[PBE] pyrite-type RuTe2: unit cell volume = 270.2 Å³, number of atoms in the cell = 12, volume per atom = 22.52 Å³
[r2SCAN+rVV10] antiperovskite La3InO [Pm-3m]: unit cell volume = 129.7 Å³, number of formula units Z = 1
[HSEsol] chalcopyrite MgGeAs2: unit cell volume = 386.4 Å³, number of formula units Z = 4
[HSE12s] La8Bi2As3PTe2 [C2/m]: unit cell volume (Z = 2) = 1022 Å³
[r2SCAN] Nd3Mn4Sn4 [Immm, #71]: unit cell volume = 522.9 Å³, number of formula units Z = 2
[r2SCAN] RbRh(SeO4)2 [R-3, #148]: unit cell volume (hexagonal axes) = 544.7 Å³, number of atoms in the cell = 36
[r2SCAN] K2Er2B2SeO10 [P21/c]: unit cell volume (34 atoms) = 406.6 Å³, volume per atom = 11.96 Å³
[vdW-DF3-opt2] InSe [P-3m1, #164]: unit cell volume = 117.5 Å³, number of atoms in the cell = 4, volume per atom = 29.37 Å³
[r2SCAN] PdTe5 [P2/m, #10]: unit cell volume (Z = 1) = 177.4 Å³
[PBEsol] GaSiGe2C3N [Pm, #6]: unit cell volume (8 atoms) = 90.89 Å³
[r2SCAN] MgPbSnSe3 [P3m1, #156]: unit cell volume (Z = 1) = 155.0 Å³
[PET-OMat-S (machine-learned potential)] ZrTaSi2 [Pmc2_1, #26]: unit cell volume = 263.7 Å³, number of atoms in the cell = 16
[HSE06] CsRbCdZn2O4 [Cm, #8]: unit cell volume (18 atoms) = 308.0 Å³
[r2SCAN] Pb4SnS5 [Immm, #71]: unit cell volume (20 atoms) = 525.2 Å³, volume per atom = 26.26 Å³
[r2SCAN] rock-salt HfN [Fm-3m, #225]: unit cell volume (Z = 4) = 92.68 Å³
[HSEsol] Tl2O [R-3m, #166]: unit cell volume (hexagonal axes) = 403.0 Å³, number of formula units Z = 6
[PBEsol] BaAuF5 [P-1, #2]: unit cell volume = 136.7 Å³, number of formula units Z = 1
[r2SCAN] Al2O3 [P2/m, #10]: unit cell volume = 162.0 Å³, number of atoms in the cell = 15
[r2SCAN] GdGaAl34N36 [P3m1, #156]: unit cell volume = 765.4 Å³, number of atoms in the cell = 72
[CAM-B3LYP] Rb2InBiBr5Cl [P1]: unit cell volume (Z = 1) = 416.1 Å³
[r2SCAN+rVV10] Ag2PdBr6 [C2/m, #12]: unit cell volume (18 atoms) = 468.7 Å³
[PBEsol] Mg2MoO5 [Cmcm, #63]: unit cell volume (Z = 4) = 380.1 Å³
[LDA] SnGe3SSe3 [Pmm2, #25]: unit cell volume = 175.7 Å³, number of atoms in the cell = 8, volume per atom = 21.96 Å³
[r2SCAN] La4AgIn [P4/mmm, #123]: unit cell volume (Z = 1) = 196.6 Å³